First-principles data

| Crystal | Space group | Functional | Permittivity at 633 nm (ε1) | Permittivity at 633 nm (ε2) |
|---|---|---|---|---|
| Ca2Rh5ZnB2 | P4/mbm | r2SCAN meta-GGA | -1.7 | 15 |
| Ni4GaSi | Pmc21 | r2SCAN meta-GGA | -6.2 | 17 |
| IrPd2Al4 | Cmmm | r2SCAN meta-GGA | -1.8 | 14 |
| BaIr3Si7 | R-3c | r2SCAN meta-GGA | 14 | 13 |
| UPb | I41/amd | r2SCAN meta-GGA | 4.4 | 26 |
| Sr2PdCuGa4 | Amm2 | r2SCAN meta-GGA | -4.5 | 11 |
| Sr2MgPd2Al | Ibam | r2SCAN meta-GGA | -10 | 10 |
| ScMgB4 | Immm | r2SCAN meta-GGA | 1.5 | 15 |
| Ag4AuZn2 | Pbam | r2SCAN meta-GGA | -21 | 13 |
| MnRhPdZn | F-43m | r2SCAN meta-GGA | 0.76 | 22 |
| Ca4IrPt | C2/c | r2SCAN meta-GGA | -2.3 | 12 |
| Sr2AgGa4Sn3 | P-4m2 | r2SCAN meta-GGA | -4.1 | 23 |
| TiPd12Sn3 | P4/mmm | r2SCAN meta-GGA | -5.4 | 38 |
| Sr2Mg3Rh2 | C2/m | r2SCAN meta-GGA | -6.2 | 12 |
| CeIrGeH | P-6m2 | r2SCAN meta-GGA | -5.5 | 18 |
| Y2FeZn | P4/mmm | r2SCAN meta-GGA | 0.68 | 10 |
| ScMg14Zr | P4/mmm | r2SCAN meta-GGA | -19 | 21 |
| VNiRh2 | P4/mmm | r2SCAN meta-GGA | -13 | 55 |
| TaRu | Cmmm | r2SCAN meta-GGA | 6.8 | 26 |
| Sc3Pd3In2Sn | Amm2 | r2SCAN meta-GGA | 0.97 | 23 |
| Sr2La4Sb3N2 | I4/mmm | r2SCAN+rVV10 | 9.5 | 5.3 |
| Zr6NiSb2 | P-62m | r2SCAN meta-GGA | 4.3 | 19 |
| La5YGa6 | Cmmm | r2SCAN meta-GGA | -5.4 | 24 |
| Sc3TiIn4 | P4/mmm | r2SCAN meta-GGA | 3.7 | 17 |